Calculations on monoclinic Sc$_{5}$Ga$_{3}$ [C2/m, No. 12] with Meep, on r²SCAN yield a wire-grid extinction ratio at 248 nm of 33.6 dB and a wire-grid transmittance at 248 nm of 44 %.

Calculations on hexagonal Pr$_{2}$PdSi$_{3}$ [P6/mmm, No. 191] with Meep, on r²SCAN yield a wire-grid extinction ratio at 248 nm of 27.9 dB and a wire-grid transmittance at 248 nm of 45 %.